DFT results

* K2NiF4-type O4RuSr2: revTPSS formation enthalpy -2.14 eV atom⁻¹
* 4H-I2Pb: r2SCAN+rVV10 maximum phonon wavenumber 127 cm-1, average phonon frequency 65 cm-1, Debye temperature θD from the average phonon frequency 125 K, widest phononic band gap 9 cm-1, zero-point vibrational energy (ZPVE) 12.1 meV atom⁻¹, isochoric specific heat capacity (298 K) 0.161 J/(g K) [measured: I2Pb (CdI2 type, P-3m1): Debye temperature = 99.4 K (298 K, from elastic constants, Hill average of single-crystal elastic constants, Brillouin scattering)]
* CuHf4N2 in Cmcm, orthorhombic: r2SCAN unscreened free-electron (Drude) plasma energy 3.41 eV, minimum Drude plasma frequency over polarization directions 2.55 eV, lowest plasmon frequency 16.51 eV, solar absorptance of an opaque sample 49 %, visible light transmission (VLT) through a 10 nm film 30 %, bandwidth of hyperbolic dispersion 0.00 eV
* Zn(IO3)2 in P21: r2SCAN powder d_eff 8.31 pm/V, maximum SHG coefficient d for parallel pump and harmonic polarizations 10.5 pm/V, Miller δ 0.347 pm/V